First-principles data

Within GGA-PBEsol, Al2In2N6ScY (Pm) is found to have a cell volume V of 134.8 Å³ and a number of atoms in the cell of 12. Within r2SCAN+rVV10, MnSbZn (P21/m) is found to have a cell volume (6 atoms) of 111.0 Å³. Within HSE, Br3Cl3RbScZn (P1) is found to have a unit cell volume of 291.3 Å³ and a number of formula units Z of 1. Within HSE12s, AlGa2Sr2 (Immm) is found to have a conventional cell volume (Z = 2) of 285.0 Å³. Within r²SCAN, Fe6IrSi (P4/mmm) is found to have a unit cell volume of 96.80 Å³ and a number of formula units Z of 1. Within DFT-LDA, Te (P41) is found to have a unit cell volume of 122.3 Å³ and a number of atoms in the cell of 4. Within r²SCAN, LiMgPPt (F-43m) is found to have a unit cell volume (Z = 4) of 227.2 Å³ and a volume per atom of 14.20 Å³. GaIrZn (Fdd2) was studied in r²SCAN, where its unit-cell volume (Z = 8) equals 334.3 Å³. Within r2SCAN+D3(BJ), BrHf2IN2 (Pmm2) is found to have a conventional cell volume of 133.7 Å³, a number of formula units Z of 1 and a volume per atom of 22.28 Å³. Within r²SCAN, Be2CuGaSe4 (I-42m) is found to have a conventional cell volume of 310.7 Å³, a number of atoms in the cell of 16 and a volume per atom of 19.42 Å³. Ca2MgPd13Si2 (R3m) was studied in r²SCAN, where its unit-cell volume (hexagonal axes) equals 899.1 Å³ and its number of atoms in the cell equals 54. Be3Ni5 (Cmmm) was studied in r²SCAN, where its volume of the conventional unit cell equals 147.8 Å³ and its number of formula units Z equals 2. Within r²SCAN, NbO8TiW2 (Cmmm) is found to have a unit cell volume (Z = 2) of 266.9 Å³ and a volume per atom of 11.12 Å³. Within PET-MAD-S 1.6 (machine-learned potential), HfTaMoC3 (C2/c) is found to have a unit-cell volume of 268.1 Å³, a number of atoms in the cell of 24 and a volume per atom of 11.17 Å³. Zr6Sn2C (Fm-3m) was studied in r²SCAN, where its unit cell volume equals 738.0 Å³ and its number of atoms in the cell equals 36. Within TM, rock-salt CZr (Fm-3m) is found to have a cell volume (Z = 4) of 103.3 Å³. Cu4Ag2Al9 (P-1) was studied in EAM (force field), where its cell volume equals 233.2 Å³ and its number of formula units Z equals 1. HfIr2Sc (Immm) was studied in HSE, where its conventional cell volume (8 atoms) equals 135.7 Å³. rock-salt CTa (Fm-3m) was studied in r²SCAN, where its cell volume equals 88.85 Å³, its number of atoms in the cell equals 8 and its volume per atom equals 11.11 Å³. Co3Re (P63/mmc) was studied in HSE (remark: doubtful), where its volume of the conventional unit cell (Z = 2) equals 97.94 Å³. AsO8PZn3 (P1) was studied in r2SCAN+D3(BJ), where its conventional cell volume (13 atoms) equals 148.5 Å³. CaEu3Mg2 (P4/mmm) was studied in GGA-PBEsol, where its volume of the conventional unit cell (Z = 1) equals 202.6 Å³. Within optPBE-vdW, FeMnSnTa (F-43m) is found to have a unit cell volume (16 atoms) of 233.0 Å³. Ge4SiSn (P3m1) was studied in MS2, where its unit cell volume equals 145.4 Å³, its number of atoms in the cell equals 6 and its volume per atom equals 24.24 Å³.